We ran r²SCAN on SrCu2O2 (I41/amd) (-1.6% uniaxial strain along [110]) and found that its wavenumber of the lowest-lying optical phonon at the Brillouin zone centre (negative if imaginary) is 55.26 1/cm, its direction-averaged optical dielectric constant is 5.577 and its mean long-wavelength refractive index is 2.362. We ran PET-OMat-S (machine-learned potential) on Bi substituting for Sb in TiV5Sb2 (P-4m2) (1 in 8) and found that its energy of substitution is 1.39 eV.